Simulation summary

Sc2PdGa2 (P4/mbm) by r²SCAN → size of the Pd NMR quadrupolar coupling C<sub>Q</sub> 116 MHz, highest ν<sub>NQR</sub>(Pd) 34.9 MHz, electric field gradient V<sub>zz</sub> at Ga -3.47 ×10²¹ V/m², (V<sub>xx</sub> − V<sub>yy</sub>)/V<sub>zz</sub> at the Ga site 0.34, size of the Ga NMR quadrupolar coupling C<sub>Q</sub> 14.3 MHz, highest ν<sub>NQR</sub>(Ga) 7.31 MHz